Compound  Symmetry  Functional  Result
Y5Co2Ge  I4/mcm, tetragonal  r2SCAN  modulus of the germanium nuclear quadrupole coupling e²Qq/h 10.7 MHz; highest nuclear quadrupole resonance frequency of germanium 1.78 MHz
GaCrTe3  Pnma, orthorhombic  r²SCAN+rVV10  modulus of the chromium nuclear quadrupole coupling e²Qq/h 3.46 MHz; highest nuclear quadrupole resonance frequency of chromium 1.85 MHz
Ca2NiAsN  P4/mmm  r2SCAN  modulus of the nickel nuclear quadrupole coupling e²Qq/h 10.9 MHz; highest nuclear quadrupole resonance frequency of nickel 5.44 MHz; Vzz at the As nucleus 19.1 ×10²¹ V/m²; asymmetry parameter of the electric field gradient at As 0.00; modulus of the arsenic nuclear quadrupole coupling e²Qq/h 144 MHz; highest nuclear quadrupole resonance frequency of arsenic 71.9 MHz
VMoB2  Amm2, orthorhombic  r2SCAN  modulus of the molybdenum nuclear quadrupole coupling e²Qq/h 1.39 MHz; highest nuclear quadrupole resonance frequency of molybdenum 0.376 MHz
Cs2PdBr2Cl2  Cmmm, orthorhombic  r²SCAN+rVV10  modulus of the bromine nuclear quadrupole coupling e²Qq/h 284 MHz; highest nuclear quadrupole resonance frequency of bromine 143 MHz; Vzz at the Cl nucleus 17.8 ×10²¹ V/m²; asymmetry parameter of the electric field gradient at Cl 0.20; modulus of the chlorine nuclear quadrupole coupling e²Qq/h 35.2 MHz; highest nuclear quadrupole resonance frequency of chlorine 17.7 MHz
LaNiCuGe2  P4/nmm  r2SCAN  modulus of the nickel nuclear quadrupole coupling e²Qq/h 8.23 MHz; highest nuclear quadrupole resonance frequency of nickel 4.12 MHz; Vzz at the Cu nucleus -1.02 ×10²¹ V/m²; asymmetry parameter of the electric field gradient at Cu 0.00; modulus of the copper nuclear quadrupole coupling e²Qq/h 5.44 MHz; highest nuclear quadrupole resonance frequency of copper 2.72 MHz
CaYPd2Ga2  P-3m1  r2SCAN  modulus of the gallium nuclear quadrupole coupling e²Qq/h 59.2 MHz; highest nuclear quadrupole resonance frequency of gallium 29.6 MHz
MgCuAl4  Cmcm, orthorhombic  r2SCAN  modulus of the copper nuclear quadrupole coupling e²Qq/h 4.98 MHz; highest nuclear quadrupole resonance frequency of copper 2.49 MHz
Sc2Ir5ZnSi2  P4/mbm, tetragonal  r2SCAN  modulus of the zinc nuclear quadrupole coupling e²Qq/h 2.37 MHz; highest nuclear quadrupole resonance frequency of zinc 0.710 MHz; Vzz at the Si nucleus -1.72 ×10²¹ V/m²
Ba2CuAuSb2  P-6m2, hexagonal  r²SCAN+rVV10  modulus of the copper nuclear quadrupole coupling e²Qq/h 41.9 MHz; highest nuclear quadrupole resonance frequency of copper 20.9 MHz
Rb2KScBr6  P2_1/c, monoclinic  r²SCAN+rVV10  modulus of the potassium nuclear quadrupole coupling e²Qq/h 0.683 MHz; highest nuclear quadrupole resonance frequency of potassium 0.350 MHz; Vzz at the Sc nucleus 0.41 ×10²¹ V/m²; asymmetry parameter of the electric field gradient at Sc 0.61; modulus of the scandium nuclear quadrupole coupling e²Qq/h 2.20 MHz; highest nuclear quadrupole resonance frequency of scandium 0.453 MHz
Zr2Rh5Ge  Pbam, orthorhombic  r2SCAN  modulus of the germanium nuclear quadrupole coupling e²Qq/h 26.6 MHz; highest nuclear quadrupole resonance frequency of germanium 4.19 MHz
Mg2Zr3TaN6  C2/m, monoclinic  r2SCAN  modulus of the tantalum nuclear quadrupole coupling e²Qq/h 574 MHz; highest nuclear quadrupole resonance frequency of tantalum 115 MHz
BaCu3O4  Cmmm  r2SCAN  modulus of the oxygen nuclear quadrupole coupling e²Qq/h 4.79 MHz; highest nuclear quadrupole resonance frequency of oxygen 1.30 MHz
TaIrGa  P-62m, hexagonal  r2SCAN  modulus of the gallium nuclear quadrupole coupling e²Qq/h 25.0 MHz; highest nuclear quadrupole resonance frequency of gallium 12.7 MHz
Li3CrH6  R-3c, rhombohedral  r2SCAN  modulus of the chromium nuclear quadrupole coupling e²Qq/h 2.70 MHz; highest nuclear quadrupole resonance frequency of chromium 1.35 MHz; Vzz at the H nucleus 0.81 ×10²¹ V/m²; asymmetry parameter of the electric field gradient at H 0.28; modulus of the hydrogen nuclear quadrupole coupling e²Qq/h 0.056 MHz; highest nuclear quadrupole resonance frequency of hydrogen 0.046 MHz
RbLi2As  Pmmn, orthorhombic  r²SCAN+rVV10  modulus of the lithium nuclear quadrupole coupling e²Qq/h 0.297 MHz; highest nuclear quadrupole resonance frequency of lithium 0.148 MHz; Vzz at the As nucleus 6.28 ×10²¹ V/m²; asymmetry parameter of the electric field gradient at As 0.46; modulus of the arsenic nuclear quadrupole coupling e²Qq/h 47.3 MHz; highest nuclear quadrupole resonance frequency of arsenic 24.4 MHz
AgPbSF  P4/nmm, tetragonal  r2SCAN  modulus of the sulfur nuclear quadrupole coupling e²Qq/h 4.86 MHz; highest nuclear quadrupole resonance frequency of sulfur 2.43 MHz; Vzz at the F nucleus 0.72 ×10²¹ V/m²; asymmetry parameter of the electric field gradient at F 0.00
La2Cu2Zn  C2/c, monoclinic  r2SCAN  modulus of the copper nuclear quadrupole coupling e²Qq/h 32.9 MHz; highest nuclear quadrupole resonance frequency of copper 16.5 MHz; Vzz at the Zn nucleus -1.69 ×10²¹ V/m²; asymmetry parameter of the electric field gradient at Zn 0.18; modulus of the zinc nuclear quadrupole coupling e²Qq/h 4.99 MHz; highest nuclear quadrupole resonance frequency of zinc 1.49 MHz
PdCu2Zn  I-4m2  r2SCAN  modulus of the zinc nuclear quadrupole coupling e²Qq/h 4.88 MHz; highest nuclear quadrupole resonance frequency of zinc 1.46 MHz
SrZnSn(PO4)2  P-1  r2SCAN  modulus of the zinc nuclear quadrupole coupling e²Qq/h 19.0 MHz; highest nuclear quadrupole resonance frequency of zinc 5.47 MHz; Vzz at the Sn nucleus -24.9 ×10²¹ V/m²; asymmetry parameter of the electric field gradient at Sn 0.15
MnVTe4  P2/m, monoclinic  r²SCAN+rVV10  modulus of the vanadium nuclear quadrupole coupling e²Qq/h 5.35 MHz; highest nuclear quadrupole resonance frequency of vanadium 1.05 MHz
YMgNi2Ge2  P-3m1, trigonal  r2SCAN  modulus of the germanium nuclear quadrupole coupling e²Qq/h 30.8 MHz; highest nuclear quadrupole resonance frequency of germanium 5.13 MHz
Hf2ZrAgN  P4/mmm, tetragonal  r2SCAN  modulus of the nitrogen nuclear quadrupole coupling e²Qq/h 0.047 MHz; highest nuclear quadrupole resonance frequency of nitrogen 0.035 MHz